DFT results

1. Bi₄Se₃S₃ [Pmc2₁], Se_S defect, 2b site (0.5, 0.45, 0.27), under growth conditions most favorable to the defect: r²SCAN+rVV10 with HSE06 band edges (remark: further charges may be stable) defect formation energy of the +2 charge state for EF at the valence band edge -0.76 eV, defect formation energy of the 0 charge state for EF at the valence band edge -0.02 eV
2. NiPdCuGa [I-4m2]: r²SCAN E_f -0.34 eV per atom
3. tantalum disilicide/silicon(110) interface, with P segregation: r²SCAN specific interfacial energy 1.38 J m-2
4. ScRh₆P₄ [P-6]: r²SCAN electric field gradient Vzz at Sc -0.74 ×10²¹ V/m², quadrupole asymmetry parameter for scandium 0.00, Sc quadrupolar coupling constant CQ (absolute value) 3.93 MHz, highest Sc NQR frequency 0.842 MHz
5. KNa₂SbBr₆ [R3]: HSE06 theoretical minimum direct band gap 4.02 eV, theoretical band gap with SOC 3.68 eV, theoretical direct gap Eg,dir with spin-orbit coupling included 3.68 eV
6. NiGaTe [R-3m]: r²SCAN+rVV10 V/N 19.2 Å^3/atom
7. VNb₂ [I4/mmm]: HISS lowest zone-centre optic mode frequency (negative when imaginary) 133.4 cm^-1
8. Sr₃La₄O₉ [Cc], holes: r²SCAN with spin–orbit coupling maximum power factor divided by relaxation time at 300 K 9.1 ×10¹⁰ W/(m K² s), maximum power factor divided by relaxation time at 900 K 13 ×10¹⁰ W/(m K² s)
9. γ-Nb4N3 [I4/mmm]: r²SCAN Nb 4d electron count per atom (filled states) 3.7, barycentre of the filled part of the Nb 4d band referenced to the Fermi energy -3.39 eV, N 2p electron count per atom (filled states) 4.1, barycentre of the filled part of the N 2p band referenced to the Fermi energy -5.98 eV
10. Na₂CdGe₂Se₆ [Cc]: HSE06+D3 theoretical minimum direct band gap 2.48 eV
11. CdGaON [Pca21]: HSE06 theoretical minimum direct band gap 1.65 eV, theoretical band gap with SOC 1.64 eV
12. magnesium aluminum oxide [Cmcm], temp. 600 K: r²SCAN cubic-to-harmonic force ratio in percent at classical thermal displacements 15, percent of heat-carrying phonon scattering due to four-phonon processes 13, coherence contribution to lattice thermal conductivity in percent 17
13. MgPt₂Au₈ [C2/m]: r²SCAN closest Pt–Au contact distance 2.83 Å, NN Au–Au separation 2.85 Å, closest Mg–Au contact distance 2.86 Å
14. SrAu₂SnSe₄ [I222]: r²SCAN+rVV10 DOS effective mass md* of the conduction band 0.43 m0, effective conduction band density of states (300 K) 7e+18 cm⁻³, energy separation between the two lowest conduction bands 1.18 eV, effective hole mass 0.58 m0, hole density-of-states effective mass 0.78 m0, valence band effective density of states Nv at 300 K 1.7e+19 cm⁻³
15. Cu₂MnTe₃ [P2₁/m]: r²SCAN crystallographic density Dx 6.35 g/cm^3, energy relative to the most stable decomposition products 18 meV per atom, cohesive energy 3.22 eV per atom, electronic DOS g(EF) 0.39 per eV per atom
16. SrNiPd₂In₄ [R-3m]: r²SCAN L* 77, redness (a*) 1, color parameter b* 6, CIELAB chroma 7